PBEsol+DMFT predicts that TiIr3Ga2 [P4/mmm] (pressurized to 5 GPa) has an electronic heat capacity coefficient γ of 6.480 mJ/(mol K²).
PBEsol+DMFT gives Nb3VP4 [P3m1] an electronic heat capacity coefficient γ of 13.128 mJ/(mol K²).
PBEsol+DMFT gives Ta2Ir3Co3 [P-6m2] an electronic heat capacity coefficient γ of 18.136 mJ/(mol K²).
PBEsol+DMFT gives Hf2Zr3NbN6 [P-6m2] an electronic heat capacity coefficient γ of 11.70 mJ/(mol K²).